Simulation summary

r²SCAN with HSE06 band edges run on cubic Cu6TaNbSe8 (copper tantalum niobium selenide) (space group F-43m, #216), missing copper atom (VCu), at the allowed chemical potentials that minimize its formation energy finished: formation energy with the Fermi level at midgap = 0.11 eV
r²SCAN+rVV10 with HSE06 band edges run on monoclinic Cu(C4H4N2)(SCN) (space group P21, #4), missing hydrogen atom (VH), lattice site 2a (0.38 0.57 0.39), host decomposition products as atomic reservoirs finished: formation energy with the Fermi level at midgap = 2.18 eV
r²SCAN with HSE06 band edges run on monoclinic ZrTiO4 (zirconium titanium oxide) (space group P2/c, #13), missing oxygen atom (VO), at (0.24, 0.08, 0.59), Wyckoff 4g, synthesis conditions most conducive to this defect (remark: further charges may be stable) finished: formation energy with the Fermi level at midgap = -0.90 eV
r²SCAN with HSE06 band edges run on anatase TiO2 (space group I41/amd), interstitial F, in the growth that favours it most finished: formation energy with the Fermi level at midgap = 2.04 eV
r²SCAN with HSE06 band edges run on CaCl2-type PtO2, sulfur incorporated on the oxygen sublattice (SO), in equilibrium with the competing phases the host would decompose into finished: formation energy with the Fermi level at midgap = 3.67 eV
r²SCAN with HSE06 band edges run on monoclinic Mg5CdO6 (magnesium cadmium oxide) (space group C2/m, #12), missing cadmium atom (VCd), at the allowed chemical potentials that minimize its formation energy (remark: further charges may be stable) finished: formation energy with the Fermi level at midgap = 0.51 eV
r²SCAN with HSE06 band edges run on rhombohedral BaTiO3, copper incorporated on the titanium sublattice (CuTi), at the allowed chemical potentials that minimize its formation energy (remark: further charges may be stable) finished: formation energy with the Fermi level at midgap = 0.22 eV
r²SCAN with HSE06 band edges run on Mg2Si2AsP3 (space group C2), Mg vacancy, in the growth that favours it most finished: formation energy with the Fermi level at midgap = 2.48 eV
r²SCAN+rVV10 with HSE06 band edges run on BaMg2Bi2 (space group P-3m1), Ba vacancy, in the growth that favours it most finished: formation energy with the Fermi level at midgap = 0.69 eV
r²SCAN with HSE06 band edges run on monoclinic CaMgGe2O6 (space group C2/c, #15), lithium incorporated on the calcium sublattice (LiCa), at the allowed chemical potentials that minimize its formation energy finished: formation energy with the Fermi level at midgap = 0.55 eV
r²SCAN with HSE06 band edges run on Cd2SnGeP4 (space group I-4), Li on Cd's site, site 2c at 0 0.5 0.25, in the growth that favours it most finished: formation energy with the Fermi level at midgap = 0.43 eV
r²SCAN with HSE06 band edges run on tetragonal La4Si2O7Se3 (space group I41/amd, #141), missing oxygen atom (VO), Wyckoff position 16h (0, 0.03, 0.17), at the chemical potential limit most favourable to the defect (remark: further charges may be stable) finished: formation energy with the Fermi level at midgap = 1.54 eV
r²SCAN with HSE06 band edges run on ZnSiAsP (space group Cc), Al on Si's site, in the growth that favours it most finished: formation energy with the Fermi level at midgap = -0.03 eV
r²SCAN with HSE06 band edges run on cubic BaSnO3, tin-on-barium antisite defect (SnBa), at the allowed chemical potentials that minimize its formation energy (remark: further charges may be stable) finished: formation energy with the Fermi level at midgap = 0.74 eV
r²SCAN with HSE06 band edges run on monoclinic BaPd(PO4)2 (space group C2/m, #12), palladium interstitial (Pd_i), in equilibrium with the competing phases the host would decompose into (remark: further charges may be stable) finished: formation energy with the Fermi level at midgap = 2.71 eV
r²SCAN+rVV10 with HSE06 band edges run on monoclinic Cu2Al2Te3S (space group C2, #5), missing sulfur atom (VS), at the allowed chemical potentials that minimize its formation energy finished: formation energy with the Fermi level at midgap = 2.02 eV
r²SCAN+rVV10 with HSE06 band edges run on tetragonal In2AsP (space group P-4m2, #115), missing indium atom (VIn), at the allowed chemical potentials that minimize its formation energy (remark: further charges may be stable) finished: formation energy with the Fermi level at midgap = 2.38 eV
r²SCAN with HSE06 band edges run on hexagonal Er3CuSnS7 (erbium copper tin sulfide) (space group P63, #173), missing copper atom (VCu), at the allowed chemical potentials that minimize its formation energy finished: formation energy with the Fermi level at midgap = 0.41 eV
r²SCAN with HSE06 band edges run on triclinic Ag2CuAsO4 (space group P1, #1), fluorine incorporated on the oxygen sublattice (FO), 1a position (0.09, 0.26, 0.26), optimal growth conditions for forming this defect finished: formation energy with the Fermi level at midgap = 0.74 eV
r²SCAN+rVV10 with HSE06 band edges run on PdGeSeS2 (space group C2/m), N on Se's site, in the growth that favours it most finished: formation energy with the Fermi level at midgap = 3.25 eV
r²SCAN+rVV10 with HSE06 band edges run on CuAu-ordered Ga2SbAs, arsenic-on-gallium antisite defect (AsGa), at the allowed chemical potentials that minimize its formation energy (remark: further charges may be stable) finished: formation energy with the Fermi level at midgap = 1.82 eV
r²SCAN with HSE06 band edges run on spinel ZnGa2O4 (space group Fd-3m), N on O's site, in the growth that favours it most finished: formation energy with the Fermi level at midgap = 2.65 eV
r²SCAN with HSE06 band edges run on monoclinic Sr2GeO4 (space group P21/c, #14), terbium incorporated on the strontium sublattice (TbSr), 4e site, x = 0.02, y = 0.0, z = 0.3, in the growth limit that most favours the defect finished: formation energy with the Fermi level at midgap = -0.14 eV
r²SCAN with HSE06 band edges run on CaSc2S4 (space group Pnma), Ca vacancy, in the growth that favours it most (remark: further charges may be stable) finished: formation energy with the Fermi level at midgap = 0.40 eV
r²SCAN with HSE06 band edges run on SrCa5S6 (space group C2/m), Sr vacancy, in the growth that favours it most finished: formation energy with the Fermi level at midgap = 1.04 eV
r²SCAN with HSE06 band edges run on orthorhombic LaScO3 (space group Pnma), Cl on O's site, site 4c at 0.47 0.25 0.6, in the growth that favours it most (remark: further charges may be stable) finished: formation energy with the Fermi level at midgap = 0.88 eV
r²SCAN with HSE06 band edges run on Cu2ZnSnSe4 (space group I-42m), Li on Zn's site, in the growth that favours it most finished: formation energy with the Fermi level at midgap = 0.33 eV
r²SCAN with HSE06 band edges run on orthorhombic La3CuO2S3 (space group Pnma, #62), lanthanum-on-copper antisite defect (LaCu), at the allowed chemical potentials that minimize its formation energy (remark: further charges may be stable) finished: formation energy with the Fermi level at midgap = 3.73 eV
r²SCAN with HSE06 band edges run on MgZn2Se3 (space group Cc), interstitial Se, in the growth that favours it most (remark: further charges may be stable) finished: formation energy with the Fermi level at midgap = 1.97 eV
r²SCAN with HSE06 band edges run on orthorhombic BaAuSF (space group Cmme, #67), europium incorporated on the barium sublattice (EuBa), at the allowed chemical potentials that minimize its formation energy finished: formation energy with the Fermi level at midgap = 0.25 eV
r²SCAN+rVV10 with HSE06 band edges run on trigonal WSeS (space group P-3m1, #164), missing sulfur atom (VS), defect at 2d (1/3, 2/3, 0.94), optimal synthesis conditions for its formation finished: formation energy with the Fermi level at midgap = 2.29 eV
r²SCAN with HSE06 band edges run on LiNbO3-type LiTaO3, interstitial phosphorus atom (P_i), at the allowed chemical potentials that minimize its formation energy finished: formation energy with the Fermi level at midgap = -0.88 eV